SevenNet-0 (machine-learned potential) gives BaGa$_{2}$ [Fd-3m, No. 227] a volume of the conventional unit cell (Z = 8) of 630.8 Å³.
DFT-r2SCAN predicts that La7YZr6N14 [R-3] has a volume of the conventional unit cell (hexagonal axes, 84 atoms) of 1248 Å³.
SOGGA11 predicts that PbS$_{5}$Sr$_{4}$ [I4/mmm, No. 139] has a volume of the conventional unit cell (20 atoms) of 559.1 Å³.
DFT-r2SCAN predicts that FeCo2Sn [P4/mmm] has a volume of the conventional unit cell of 53.41 Å³ and a number of formula units Z of 1.
r2SCAN0 gives Mg$_{2}$SeTe$_{3}$Zn$_{2}$ [P-4m2, No. 115] a volume of the conventional unit cell of 233.2 Å³, a number of atoms in the cell of 8 and a volume per atom of 29.15 Å³.
DFT-r2SCAN gives Cu$_{2}$Ni [I4/mmm, No. 139] a volume of the conventional unit cell of 66.22 Å³ and a number of atoms in the cell of 6.
GFN1-xTB (tight binding) gives Sn3Ge5 [P3m1] a volume of the conventional unit cell of 218.7 Å³, a number of formula units Z of 1 and a volume per atom of 27.33 Å³.
DFT-PBEsol gives Fe$_{5}$Ni$_{2}$Pt$_{3}$ [P4/mmm, No. 123] a volume of the conventional unit cell (Z = 1) of 124.2 Å³ and a volume per atom of 12.42 Å³.
DFT-r2SCAN predicts that Li$_{3}$NbO$_{4}$ [Imm2, No. 44] has a volume of the conventional unit cell (Z = 2) of 301.6 Å³ and a volume per atom of 18.85 Å³.
HISS gives BiBr$_{6}$KNa$_{2}$ [R3, No. 146] a volume of the conventional unit cell (hexagonal axes, 30 atoms) of 1026 Å³.
DFT-r2SCAN gives MgSSe$_{4}$Zn$_{4}$ [R3m, No. 160] a volume of the conventional unit cell (hexagonal axes) of 681.5 Å³ and a number of formula units Z of 3.
r2SCAN+D3(BJ)-ATM gives berndtite (S$_{2}$Sn) [P-3m1, No. 164] a volume of the conventional unit cell (Z = 1) of 69.72 Å³.